Computed values

With r2SCAN+U, we obtain for Li2FeP2O7 (C2/c) a formation energy of -2.42 eV per atom.
With r2SCAN meta-GGA, we obtain for CsZr10O4N8 (P21/m) a formation energy of -2.31 eV per atom.
Calculations on GeSb2Te4 (R3m) with r2SCAN+D4 yield a formation energy of -0.10 eV per atom. Measurements on GeSb2Te4 (phase not stated) find a formation enthalpy of -92 kJ/mol, or -0.136 eV/atom.
Calculations on MnFe3PtNi (Pm) with MACE-MPA-0 (machine-learned potential) yield a formation energy of 0.00 eV per atom.
Calculations on LiInSnSe4 (I-4) with r2SCAN+rVV10 yield a formation energy of -0.75 eV per atom.
Calculations on NaTlTe2 (P-4m2) with HSE06 hybrid DFT yield a formation energy of -0.48 eV per atom.
With r2SCAN meta-GGA, we obtain for Hf4Mo (Fmmm) a formation energy of 0.14 eV per atom.
With r2SCAN meta-GGA, we obtain for ordered Ga0.75Al0.25 (Cm) a formation energy of 0.03 eV per atom.
Calculations on Zr2CoNi6 (C2/m) with r2SCAN meta-GGA yield a formation energy of -0.36 eV per atom.
Calculations on MgNi2H3 (Cmce) with r2SCAN meta-GGA yield a formation energy of -0.20 eV per atom.
With r2SCAN+rVV10, we obtain for C15H15ClO6 (P2_1) a formation energy of -0.36 eV per atom.
Calculations on TeO3 (R-3c) with SCAN yield a formation energy of -0.95 eV per atom. Experiment gives it a formation enthalpy of -352 kJ/mol, or -0.911 eV/atom.